Calculated properties

Calculations on K2La5In2Te6 in P6_3mc with r2SCAN+rVV10 yield a cell volume of 1059 Å³ and a number of atoms in the cell of 30. Calculations on Ta3NbRu3Co in Amm2 with GGA-PBEsol yield a cell volume of 241.7 Å³ and a number of formula units Z of 2. Calculations on Ga2SeS in P-3m1 with PBE+D3 yield a cell volume of 189.6 Å³ and a number of formula units Z of 2. With PET-OMat-S (machine-learned potential), we obtain for KRbMg2Bi2 in P4mm a cell volume (6 atoms) of 216.5 Å³. Calculations on Y2Ir5B2 in R-3m with GGA-PBE yield a cell volume (hexagonal axes) of 819.7 Å³ and a number of atoms in the cell of 54. With GFN1-xTB (tight binding), we obtain for In2Al3P5 in I-4m2 a cell volume of 467.0 Å³, a number of formula units Z of 2 and a volume per atom of 23.35 Å³. With r²SCAN, we obtain for TbFeSi in P4/nmm a cell volume (6 atoms) of 109.4 Å³. Calculations on ruthenium tetraboride in Pmmn with r²SCAN yield a cell volume (10 atoms) of 80.70 Å³. Calculations on 39R-carborundum with PET-MAD-S 1.6 (machine-learned potential) yield a cell volume (hexagonal axes, Z = 39) of 807.4 Å³ and a volume per atom of 10.35 Å³. With r²SCAN, we obtain for Zr2NbAl in P4_2/mmc a cell volume of 158.9 Å³ and a number of formula units Z of 2. With GGA-PBEsol, we obtain for Ni3AuPb6 in C2/m a cell volume (20 atoms) of 440.9 Å³. With GGA-PBEsol, we obtain for In3AlP2Sb2 in Cm a cell volume of 451.3 Å³, a number of formula units Z of 2 and a volume per atom of 28.21 Å³. With r²SCAN, we obtain for NaAg4I5 in I4/mmm a cell volume (20 atoms) of 590.5 Å³ and a volume per atom of 29.53 Å³. Calculations on Ta2Nb2Pt5 in Immm with PET-OMat-S (machine-learned potential) yield a cell volume (Z = 2) of 298.7 Å³. Calculations on NaTlS in P3m1 with r2SCAN0 yield a cell volume of 80.74 Å³ and a number of formula units Z of 1. Calculations on Eu3FeO6 in Cmc2_1 with r2SCAN+U yield a cell volume of 565.6 Å³, a number of atoms in the cell of 40 and a volume per atom of 14.14 Å³. Calculations on palladium monotelluride in Cmcm with r²SCAN yield a cell volume of 173.8 Å³, a number of formula units Z of 4 and a volume per atom of 21.73 Å³. With BEEF-vdW, we obtain for In3AlSb2As2 in R3m a cell volume (hexagonal axes) of 766.1 Å³ and a number of formula units Z of 3. With HSE06+D3(BJ), we obtain for SrBi2O4 in C2/m a cell volume (28 atoms) of 481.1 Å³. With r2SCAN+rVV10, we obtain for ScIBr in I4/m a cell volume (Z = 8) of 734.4 Å³. Calculations on ordered Si0.5Ge0.5 in I-4m2 with r²SCAN yield a cell volume (12 atoms) of 257.0 Å³. Calculations on cadmium dichloride in R-3m with r2SCAN+rVV10 yield a cell volume (hexagonal axes, 9 atoms) of 222.0 Å³. Calculations on Na3ScCl6 in P21/c with r²SCAN yield a cell volume of 470.0 Å³ and a number of formula units Z of 2. Calculations on BaAg2SiTe2Se2 in C2 with r2SCAN+rVV10 yield a cell volume of 458.4 Å³ and a number of formula units Z of 2.